First-principles data

DFT-r2SCAN gives rhombohedral PdBeF6 (R-3, no. 148) a cell volume V (hexagonal axes, Z = 3) of 240.2 Å³ and a volume per atom of 10.01 Å³.
r²SCAN+rVV10 gives Li2FeN2 (Ibam) a unit cell volume of 200.0 Å³ and a number of atoms in the cell of 20.
DFT-PBEsol gives rock-salt ScP (Fm-3m) a unit cell volume (Z = 4) of 145.0 Å³.
DFT-HSE06 gives monoclinic Lu2LaO3F3 (Cm, no. 8) a unit cell volume (18 atoms) of 246.1 Å³.
DFT-r2SCAN predicts that orthorhombic LiCm2HO3 (Immm, no. 71) has a volume of the conventional unit cell (14 atoms) of 158.5 Å³ and a volume per atom of 11.32 Å³.
SevenNet-0 (machine-learned potential) gives rhombohedral SnSiC2 (R3m, no. 160) a unit-cell volume (hexagonal axes, 12 atoms) of 162.2 Å³ and a volume per atom of 13.52 Å³.
DFT-r2SCAN gives δ′-Al3Li a cell volume of 64.04 Å³ and a number of formula units Z of 1.
DFT-r2SCAN gives rhombohedral Nb2Ti2C3N (R-3m, no. 166) a volume of the conventional unit cell (hexagonal axes, Z = 3) of 253.4 Å³.
DFT-r2SCAN gives Cs4GeSi3 (P-43n) a volume of the conventional unit cell of 2543 Å³, a number of formula units Z of 8 and a volume per atom of 39.74 Å³.
DFT-PBEsol predicts that Ru3In2B2 (Cmmm) has a volume of the conventional unit cell of 180.8 Å³ and a number of atoms in the cell of 14.
PET-OMAD-S (machine-learned potential) gives tetragonal Cs2H2S (I4/mmm, no. 139) a unit cell volume (Z = 2) of 255.0 Å³ and a volume per atom of 25.50 Å³.
DFT-r2SCAN predicts that monoclinic Mn6Mo2VSi3 (C2/m, no. 12) has a conventional cell volume (24 atoms) of 278.5 Å³ and a volume per atom of 11.61 Å³.
DFT-PBEsol predicts that tetragonal InTi7H4 (P4/mmm, no. 123) has a cell volume of 140.8 Å³ and a number of atoms in the cell of 12.
r²SCAN+rVV10 predicts that triclinic S4F5N3 (P1, no. 1) has a cell volume V (12 atoms) of 189.7 Å³.
DFT-r2SCAN predicts that rhombohedral SrC2O2N2 (R3c, no. 161) has a unit cell volume (hexagonal axes) of 1544 Å³ and a number of atoms in the cell of 126.
DFT-PBEsol predicts that tetragonal AlGa2Ir3 (P4/mmm, no. 123) has a volume of the unit cell (6 atoms) of 81.82 Å³ and a volume per atom of 13.64 Å³.